First-principles data

(3 1 1) L12 trinickel aluminide surface (Ni3Al), 4.2 Å film by PBEsol+DMFT -> electronic specific heat coefficient Cel/T 28.688 mJ/(mol K²)
AgNi2Sn4 in R-3m by PBEsol+DMFT -> electronic specific heat coefficient Cel/T 6.888 mJ/(mol K²)
VTaCN in P-6m2, #187 by PBEsol+DMFT -> electronic specific heat coefficient Cel/T 7.220 mJ/(mol K²)
VWB₄ in Immm, #71 by PBEsol+DMFT -> electronic specific heat coefficient Cel/T 7.980 mJ/(mol K²)
ZrHfMo in P3m1, #156 by PBEsol+DMFT -> electronic specific heat coefficient Cel/T 7.515 mJ/(mol K²)
CoPtSe4 in P2/m, -1.5% uniaxial strain along [010] by PBEsol+DMFT -> electronic specific heat coefficient Cel/T 4.446 mJ/(mol K²)
PdTi₂Te₄ in C2/m, #12 by PBEsol+DMFT -> electronic specific heat coefficient Cel/T 15.708 mJ/(mol K²)
TaNi₂Si₂ in I4/mmm, #139 by PBEsol+DMFT -> electronic specific heat coefficient Cel/T 4.855 mJ/(mol K²)
Ni5AlSeS in Cmcm by PBEsol+DMFT -> electronic specific heat coefficient Cel/T 13.576 mJ/(mol K²)
RuNi₂Pt₂Pd in P4/mmm, #123 by PBEsol+DMFT -> electronic specific heat coefficient Cel/T 33.468 mJ/(mol K²)
Ba₂SrMnO₆ in Fm-3m, #225 by PBEsol+DMFT -> electronic specific heat coefficient Cel/T 43.04 mJ/(mol K²)
V₅MnFe₄ in P4/mmm, #123 by PBEsol+DMFT -> electronic specific heat coefficient Cel/T 94.90 mJ/(mol K²)
alpha-molybdenum digermanide (MoGe2) by PBEsol+DMFT -> electronic specific heat coefficient Cel/T 1.068 mJ/(mol K²)
NbW in Fd-3m, #227, -3% uniaxial strain along [001] by PBEsol+DMFT -> electronic specific heat coefficient Cel/T 3.160 mJ/(mol K²)
(1 1 0) ZrTi₂V₂N₅ surface in I4/mmm, #139, 4.2 Å film by PBEsol+DMFT -> electronic specific heat coefficient Cel/T 28.00 mJ/(mol K²)
MnGa in P213, on the lattice of MnSi by PBEsol+DMFT -> electronic specific heat coefficient Cel/T 39.02 mJ/(mol K²)
Ti₆MoCo₅ in Immm, #71 by PBEsol+DMFT -> electronic specific heat coefficient Cel/T 42.68 mJ/(mol K²)
Rh3Pt in I4/mmm by PBEsol+DMFT -> electronic specific heat coefficient Cel/T 16.256 mJ/(mol K²)
Ti₂GeO in R3m, #160 by PBEsol+DMFT -> electronic specific heat coefficient Cel/T 9.500 mJ/(mol K²)
NbB2 in R-3m by PBEsol+DMFT -> electronic specific heat coefficient Cel/T 0.858 mJ/(mol K²); vs experiment: NbB2 (P6/mmm): Sommerfeld coefficient = 2.331 mJ/(mol K²)
TaNi7 in Fm-3m by PBEsol+DMFT -> electronic specific heat coefficient Cel/T 45.088 mJ/(mol K²)
TlFeS2 in C2/m by PBEsol+DMFT (remark: not the ground state) -> electronic specific heat coefficient Cel/T 7.396 mJ/(mol K²)
tetragonal chromium monoboride (CrB) by PBEsol+DMFT -> electronic specific heat coefficient Cel/T 2.978 mJ/(mol K²)
WMoN in Imma, #74 by PBEsol+DMFT -> electronic specific heat coefficient Cel/T 3.780 mJ/(mol K²)